Calculated properties

Ba$_2$CuAu (P6$_3$/mmc), +0.75% uniaxial strain along [1-100] by r²SCAN -> minimum optical phonon frequency ω$_{min}$ at the Γ point (imaginary modes negative) 10.44 1/cm
dhcp Pd, +0.8% uniaxial strain along [11-20] by HSE12s -> minimum optical phonon frequency ω$_{min}$ at the Γ point (imaginary modes negative) 28.35 1/cm
AgCu2AsO4 (I-42m) by GGA-PBEsol -> minimum optical phonon frequency ω$_{min}$ at the Γ point (imaginary modes negative) -89.89 1/cm
Hf4Cr (I4/m) by r²SCAN -> minimum optical phonon frequency ω$_{min}$ at the Γ point (imaginary modes negative) 36.24 1/cm
TiS2 (P42/mnm) by HSE -> minimum optical phonon frequency ω$_{min}$ at the Γ point (imaginary modes negative) -73.45 1/cm
TiV2C (Cmcm) by GGA-PBEsol -> minimum optical phonon frequency ω$_{min}$ at the Γ point (imaginary modes negative) 186.3 1/cm
Ag$_4$Zn (Immm) by DFT-LDA -> minimum optical phonon frequency ω$_{min}$ at the Γ point (imaginary modes negative) 51.38 1/cm
VPSe (Immm) by PET-OMat-S (machine-learned potential) -> minimum optical phonon frequency ω$_{min}$ at the Γ point (imaginary modes negative) 151.9 1/cm
BaTa$_2$O$_6$ (P-31m) by r²SCAN -> minimum optical phonon frequency ω$_{min}$ at the Γ point (imaginary modes negative) 19.27 1/cm
CaLaPdGa (F-43m) by HSE -> minimum optical phonon frequency ω$_{min}$ at the Γ point (imaginary modes negative) 44.89 1/cm
TiAgAl$_3$ (P3m1) by EAM (force field) -> minimum optical phonon frequency ω$_{min}$ at the Γ point (imaginary modes negative) 67.73 1/cm
SrLaIr (Cmcm), on the lattice of SrLaCo by GGA-PBEsol -> minimum optical phonon frequency ω$_{min}$ at the Γ point (imaginary modes negative) 36.94 1/cm
CsSn$_2$F$_5$ (I4/mmm) by r²SCAN -> minimum optical phonon frequency ω$_{min}$ at the Γ point (imaginary modes negative) -166.8 1/cm, one-third of the trace of the high-frequency dielectric tensor 3.425, directionally averaged long-wavelength refractive index 1.851, extraordinary minus ordinary refractive index -0.126
Hf$_2$AlSi$_2$ (Immm), -1.6% biaxial strain in the (010) plane by r²SCAN -> minimum optical phonon frequency ω$_{min}$ at the Γ point (imaginary modes negative) 93.20 1/cm
Mg$_2$TaIn (P4/mmm) by SOGGA11 -> minimum optical phonon frequency ω$_{min}$ at the Γ point (imaginary modes negative) 113.0 1/cm
Hf$_2$SnGeO$_8$ (Cmmm) by PET-MAD-S 1.6 (machine-learned potential) -> minimum optical phonon frequency ω$_{min}$ at the Γ point (imaginary modes negative) 78.53 1/cm, mean κ$_{lat}$ (T = 300 K) 21.72 W m-1 K-1, average lattice thermal conductivity of the isotopically pure crystal at 300 K 22.03 W m-1 K-1